Computed values

DFT (r2SCAN) run on TiCuAl₂ in P4/mmm, no. 123 finished: TD-DFT optical penetration depth δp at λ = 30.4 nm = 20.5 nm, TD-DFT optical penetration depth δp at λ = 58.4 nm = 35.3 nm, TDDFT reflectance at 30.4 nm = 0.41 %, TDDFT reflectance at 58.4 nm = 4.4 %
PBEsol+DMFT at 600 K, paramagnetic run on Ni₂Pd₄CuZn in I4/mmm, no. 139, double counting: following, kelvin: 600 finished: calculated paramagnetic-phase band gap from dynamical mean-field theory = 0.0 eV, max. long-lived local moment mz (DMFT, PM phase) = 0.8 μB, largest equal-time local moment ⟨m_z²⟩^(1/2) from dynamical mean-field theory (DMFT) = 1.11 μB
RPBE run on NiAl2 in P-3m1 finished: enthalpy of formation = -0.3 eV/atom
PET-MAD-S 1.6+D3(BJ) (machine-learned potential) run on AuScSSe in P3m1, sheet, 3 layers finished: energy of cleavage = 0.4 J m-2
DFT (r2SCAN) run on rubidium tungstate in Fd3̄m, no. 227, temperature: 300 finished: maximum directional lattice thermal conductivity at room temperature from the Boltzmann transport equation with r2SCAN = 1.00 W m-1 K-1, r2SCAN-BTE orientationally averaged lattice thermal conductivity at room temperature in the isotopically pure limit = 1.01 W m-1 K-1, four-phonon contribution to the total scattering rate of heat-carrying phonons at room temperature (BTE, r2SCAN) = 25 %, phonon mean-free-path at a normalised accumulated thermal conductivity of 0.5 at room temperature (Peierls–Boltzmann equation, r²SCAN) = 4.4 nm
hybrid DFT (HSE06) run on Cs₅Pb₃F₁₅ in P6₃mc, no. 186 finished: calculated band gap = 2.8 eV
hybrid DFT (HSE06) run on TlTiF₄ in C2/c, no. 15 finished: calculated band gap = 2.9 eV
DFT (r2SCAN) run on AcRhIn₅ in P4/mmm, no. 123 finished: net spin moment = 0.0 μB per atom
r²SCAN+U run on Cs₂VF₄ in I4/mmm, no. 139 finished: V/N = 19 Å³/atom
DFT-PBE run on RuIrCuAg in P4mm, no. 99 (remark: doubtful) finished: mean Fermi velocity ⟨vF⟩ = 4.042 10⁵ m/s
PET-OMAD-S (machine-learned potential) run on Heusler HfPd₂Ga finished: bulk modulus K = 158 GPa
DFT (r2SCAN) run on LaPt2P2 in P4/nmm finished: theoretical density = 10.88 g cm⁻³, energy relative to the most stable decomposition products = 96 meV/atom, cohesive energy = 5.54 eV/atom, total DOS at the Fermi energy = 0.27 per eV per atom